Within vdW-DF-C09, tetragonal Au3 Ni5 in I4̄m2, #119 (NSP calculation) (remark: doubtful: it includes the strain energy of another functional's geometry) is found to have a relative energy E_rel (FM-initialized state taken as zero) of 23.19 meV per Ni atom.